First-principles data

1. cesium rubidium molybdenum bromide (Cs2RbMoBr6) (Fm-3m, #225): HSE06 calculated band gap E_g 3.5 eV
2. Tl2MoI4Cl2 (P-1, #2): r2SCAN+U+rVV10 d_NN(Mo–Cl) 2.45 Å, d_NN(Mo–I) 2.82 Å, d_NN(Tl–Cl) 3.09 Å
3. zinc molybdenum nitride (ZnMoN2) (P6_3/mmc, #194): HSE06+SOC S (undoped, τ ∝ 1/DOS, 600 K) 448 μV/K, S (undoped, τ ∝ 1/DOS, 900 K) 329 μV/K
4. scandium gallium aluminum nitride (ScGa2AlN4) (P-42m, #111), ε_biax = -0.8% in the (100) plane: HSE06+BSE n at 589 nm including e–h interaction 2.542
5. Sc-Cu-Al compound Sc6CuAl5 (Cmmm, #65): r2SCAN incompressibility 84 GPa
6. Na3WO3F3 (R3, #146), neutral vacant Na site (site 2 of 3), 30-atom supercell: DD-PBE0 calculated maximum gap around the Fermi energy 4.731 eV, calculated E_gap (HOMO-LUMO) 0.000 eV, M_tot per cell 1 μB, largest local spin magnetic moment μ_spin 0.289 μB
7. lanthanum tin germanide (LaSn2Ge2) (P-3m1, #164): r2SCAN volumetric mass density 6.448 g cm⁻³, mean nearest-neighbor separation 2.838 Å, length of lattice vector a 4.843 Å, length of lattice vector c 6.612 Å, ⟨d_NN⟩ (Sn site, 4-fold coordination) 2.816 Å
8. α-NbO2 (I4_1/a, #88), hole-type charge carriers: r2SCAN+SOC (remark: The undoped crystal's own electrons and holes change the coefficient by 10 μV/K or more up to 10¹⁹ per cm³ at 600 K and up to 10²⁰ at 900 K, and the second set's often at heavier doping and lower temperature too. Those values, of which some even have their sign reversed, hang on the gap, and on giving electrons and holes the same relaxation time. r2SCAN usually makes a gap too narrow. HSE06 gives these bands a gap of 1.49 eV; The holes are so heavy that they may hop rather than move in bands, which the calculation assumes) (S²σ/τ)_max at T = 300 K 10 ×10¹⁰ W/(m K² s), (S²σ/τ)_max at T = 600 K 17 ×10¹⁰ W/(m K² s), (S²σ/τ)_max at T = 900 K 19 ×10¹⁰ W/(m K² s)
9. zirconium molybdenum nitride (ZrMoN) (P4/nmm, #129), (001) surface: RPBE RPBE ΔE_ads(*H) 0.60 eV, ΔE_ads(OH) at the RPBE level -0.53 eV, H adsorption energy minus OH adsorption energy (RPBE) 1.13 eV
10. AgInSn (Ima2): TPSS density of states N(E) averaged over approximately E_F ± 0.4 eV 0.400 states/eV per atom
11. rubidium magnesium thallium fluoride (RbMgTlF4) (I4mm, #107), ε_biax = -1.2% in the (001) plane: r2SCAN lowest optical phonon frequency at Γ (imaginary shown as negative) 54.70 cm^-1, mean high-frequency relative permittivity 2.649, long-wavelength index of refraction (isotropic average) 1.628, Δn (n_e − n_o) -0.060
12. RbAl(NH2)4 (P4/n, #85): r2SCAN+rVV10 4p orbital population per Rb atom (occupied states) 6.0, VBM-referenced center of mass of the occupied Rb 4p partial DOS -10.33 eV, 3p orbital population per Al atom (occupied states) 1.0, VBM-referenced center of mass of the occupied Al 3p partial DOS -3.55 eV, 2p orbital population per N atom (occupied states) 4.5, VBM-referenced center of mass of the occupied N 2p partial DOS -3.39 eV